Simulation summary

| formula | symmetry | system | functional | remark | result |
|---|---|---|---|---|---|
| rhombohedral Hf4N3 | No. 160 | - | DFT (r2SCAN) | - | g(E_F) 0.38 per eV per atom |
| tetragonal Lu3Ir2Hg | No. 123 | - | DFT (r2SCAN) | - | magnitude of the spin contribution to the iridium magnetic moment in the presence of SOC 0.17 Bohr magnetons |
| rhombohedral Cs2Pb(CO3)2 | No. 166 | - | DFT (r2SCAN) | - | basal-plane hole effective mass 2.4 m0 |
| Ga4GeSb2Se | I-42m | electrons | HSE06 with spin–orbit coupling | - | maximum PF/τ at 600 K with a Seebeck coefficient of at least 100 μV/K in magnitude 12 ×10¹⁰ W/(m K² s); maximum PF/τ at 900 K with a Seebeck coefficient of at least 100 μV/K in magnitude 26 ×10¹⁰ W/(m K² s) |
| (11-20)-oriented trigonal Si5C3 surface | No. 156 | t_film = 7.9 Å | DFT (LDA) | doubtful: it includes the strain energy of another functional's geometry | surface energy 1.55 J m-2 |
| monoclinic MgCo2(PO4)2 | No. 14 | temperature: 300 K | r2SCAN+U | - | phonon frequency at 50% of cumulative κ_lat (grain size 100 nm) 79 1/cm; phonon frequency at 90% of cumulative κ_lat (grain size 100 nm) 199 1/cm |
| (100)-oriented tetragonal La8Ir5Pd surface | No. 82 | IrPd-terminated, with 2 La beneath | DFT (r2SCAN) | - | workfunction 2.62 eV |
| monoclinic Fe2TeS3 | No. 6 | - | DFT (r2SCAN) | - | formation energy -0.30 eV atom⁻¹ |
| Sc6Ge2Te3Se | C2/m | - | DFT (r2SCAN) | - | Te 5s electron count per atom (filled states) 1.7; DOS-weighted average of E − E_F over occupied Te 5s states -12.39 eV; Te 5p electron count per atom (filled states) 4.7; DOS-weighted average of E − E_F over occupied Te 5p states -3.99 eV; Se 4p electron count per atom (filled states) 4.8; DOS-weighted average of E − E_F over occupied Se 4p states -4.99 eV |
| columbite-type ZnV2O6 | - | point defect F_O, Wyckoff position 8d at (0.25, 0.36, 0.4) | r2SCAN with HSE06 band edges | further charges may be stable | full width at half maximum of the emission band at 300 K for hole capture at charge 0 0.52 eV |
| amorphous Zr-Al-Hf-La-O-N (cation ratio Zr:Al:Hf:La = 64:17:14:5, N/(N+O) = 0.38) | - | - | r2SCAN+rVV10 | a learned potential made the glass | Cahill minimum lattice thermal conductivity at 300 K 1.0 W/m-K; Cahill-Pohl minimum thermal conductivity at high temperature 1.2 W/m-K; longitudinal elastic wave speed 5.72 km/s; transverse speed of sound 3.05 km/s |
| Fm-3m Pt(111) on P63/mmc V2GaC(0001) | - | - | r2SCAN+rVV10 | - | interface separation energy 6.74 J m-2; closest atomic contact across the interface 2.62 angstrom; Φ(film) − Φ(substrate) 0.826 eV |
| SrSn3 | R-3m | (0001) surface, ending in Sr over 3 Sn | DFT (r2SCAN) | - | surface energy 0.45 J m-2 |
| hexagonal TiFeGe | No. 194 | - | DFT-PBEsol | - | atomic volume 13.0 Å^3/atom |
| orthorhombic VIr | No. 63 | - | DFT (r2SCAN) | - | V 3d electron count per atom (filled states) 3.9; DOS-weighted average of E − E_F over occupied V 3d states -2.67 eV; Ir 5d electron count per atom (filled states) 7.9; DOS-weighted average of E − E_F over occupied Ir 5d states -4.05 eV |
| BaY4Si5O17 | P21/m | O vacancy, site 2a at 0 0 0 | r2SCAN with HSE06 band edges | further charges may be stable | (2+/0) thermodynamic transition level above the valence band edge 3.91 eV; (2+/0) thermodynamic transition level below the conduction band edge 2.73 eV |
| Hg2OI | C2/c | at 300 K | r2SCAN+rVV10 | - | median mean free path (MFP) of heat-conducting phonons 3.0 nm; median v_g of heat-carrying phonons 1.0 km/s; median relaxation time of heat-carrying phonons 3.5 ps |
| amorphous Hf2Si2O5N2 | - | interstitial K | hybrid DFT (HSE06) | this method failed its lab check in oxides; a learned potential made the glass; the carrier often lies away from the defect | std. dev. of the +1/0 charge transition level (above VBM, over sites) 0.27 eV |
| tetragonal YbNi2As2 | No. 139 | biaxially strained by +1% in the (100) plane | MS-B86bl | - | atomic volume 16.1 Å^3/atom |
| zinc blende MgS | - | p-type carriers | r2SCAN with spin–orbit coupling | - | Seebeck coefficient at 300 K and a carrier concentration of 1e+18 cm⁻³ 700 μV K⁻¹; Seebeck coefficient at 300 K and a carrier concentration of 1e+19 cm⁻³ 502 μV K⁻¹; Seebeck coefficient at 300 K and a carrier concentration of 1e+20 cm⁻³ 308 μV K⁻¹; Seebeck coefficient at 300 K and a carrier concentration of 1e+21 cm⁻³ 141 μV K⁻¹ |
| tetragonal ZrPt5P | No. 123 | - | DFT (r2SCAN) | - | g(E_F) 0.35 per eV per atom |
| cubic MgZn3S4 | No. 215 | point defect S_Zn | r2SCAN with HSE06 band edges | - | (−/2−) thermodynamic transition level above the valence band edge 2.44 eV; (−/2−) thermodynamic transition level below the conduction band edge 1.13 eV |
| monoclinic Sc3BiSeTe5 | No. 8 | - | M05-2X | - | calculated band gap 3.46 eV |
| orthorhombic LaScS3 | No. 62 | - | DFT (r2SCAN) | - | mean La on-site force constant 97 N/m; mean Sc on-site force constant 140 N/m; mean S on-site force constant 106 N/m |